Simulation summary

Crystal	Symmetry	Case	Functional	Remark	Result
MoO2(HPO4)·H2O	P21/m	-	r2SCAN+rVV10	-	D_calc 2.92 g/cm³
amorphous Fe56Co25B14Zr5	-	-	r2SCAN	a learned potential made the glass	material density 7.66 g/cm³
InAl2MoO6	P-3m1	-	r2SCAN	-	D_calc 5.63 g/cm³; atomization energy per atom 5.72 eV/atom
Fe8Al	I4/mmm	-	r2SCAN	-	D_calc 7.32 g/cm³; energy above the lowest-energy combination of other phases 28 meV/atom; atomization energy per atom 4.61 eV/atom; N(EF) 0.62 per eV per atom
amorphous 57ZnO-22SiO2-21SnO2 (mol%)	-	-	r2SCAN+rVV10	a learned potential made the glass	material density 5.103 g/cm³; elastic modulus 96.772 GPa; mean number of nearest neighbours around a cation 4.549; average bond length 1.939 Å; energy of formation from the elements -2.001 eV/atom
SnSbTe	P-3m1	-	r2SCAN+rVV10	-	D_calc 6.28 g/cm³; energy above the lowest-energy combination of other phases 13 meV/atom; atomization energy per atom 3.10 eV/atom; N(EF) 0.03 per eV per atom
HfSn2O6	Pnnm	-	r2SCAN	-	D_calc 7.70 g/cm³; energy above the lowest-energy combination of other phases 17 meV/atom; atomization energy per atom 5.82 eV/atom
a-Sb48Ge22Te30	-	-	r2SCAN+rVV10	a learned potential made the glass	material density 5.865 g/cm³; elastic modulus 29.942 GPa; average CN 3.043; average bond length 2.789 Å; energy of formation from the elements 0.091 eV/atom
CaSc5Pd6	Cmmm	-	r2SCAN	-	D_calc 6.80 g/cm³; energy above the lowest-energy combination of other phases 21 meV/atom; atomization energy per atom 4.76 eV/atom; N(EF) 0.57 per eV per atom
Hf2TiN3	I4/mmm	-	PBEsol	-	D_calc 11.42 g/cm³; N(EF) 0.34 per eV per atom
Zr7O11N2	P1	-	r2SCAN	-	D_calc 5.96 g/cm³; energy above the lowest-energy combination of other phases 36 meV/atom; atomization energy per atom 7.40 eV/atom
Ca6N3ClF2	P-3m1	-	r2SCAN	-	D_calc 2.99 g/cm³; energy above the lowest-energy combination of other phases 6 meV/atom; atomization energy per atom 4.61 eV/atom
Sr9Ca17ZnO27	R3m	-	r2SCAN	-	D_calc 4.10 g/cm³; energy above the lowest-energy combination of other phases 44 meV/atom; atomization energy per atom 5.44 eV/atom
CdBiSb	P1	-	r2SCAN+rVV10	-	D_calc 8.49 g/cm³; atomization energy per atom 2.16 eV/atom; N(EF) 0.37 per eV per atom
Bi3Ti3O11	Pn-3	-	PBEsol	-	D_calc 7.96 g/cm³; energy above the lowest-energy combination of other phases 42 meV/atom; N(EF) 0.30 per eV per atom
amorphous Zn67Ge28Al5 oxide	-	-	r2SCAN+rVV10	a learned potential made the glass	material density 5.03 g/cm³
Ba9Ca17MgO27	P3m1	-	r2SCAN0	-	D_calc 4.65 g/cm³; energy above the lowest-energy combination of other phases 112 meV/atom
LaW2SiGeC	P4mm	-	r2SCAN	-	D_calc 10.28 g/cm³; mean nearest-neighbour distance 2.343 Å; mean Si–neighbor distance (5 nearest neighbors) 2.550 Å; mean Ge–neighbor distance (5 nearest neighbors) 2.640 Å
Sc2Al2Te5	P63/mmc	-	r2SCAN+D4	-	D_calc 4.85 g/cm³; energy above the lowest-energy combination of other phases 108 meV/atom; N(EF) 0.31 per eV per atom
VBrF2	P4/mmm	-	r2SCAN+U	-	D_calc 3.70 g/cm³
(NixMg1−x)2V2O7 (x = 0.25)	P21/c	random mixed crystal	r2SCAN+U	-	D_calc 3.64 g/cm³; excess volume relative to Vegard's law -0.1 %
Ag2ZrGa	Cmcm	spin polarization neglected	r2SCAN	-	D_calc 8.36 g/cm³; atomization energy per atom 3.82 eV/atom; N(EF) 0.392 per eV per atom
Y2Ni2In	Cmmm	-	r2SCAN	-	D_calc 6.70 g/cm³; energy above the lowest-energy combination of other phases -37 meV/atom; atomization energy per atom 4.53 eV/atom; N(EF) 0.52 per eV per atom
amorphous 96.4SiO2-3.6La2O3 (mol%)	-	-	r2SCAN+rVV10	a learned potential made the glass; the cells have voids	material density 2.48 g/cm³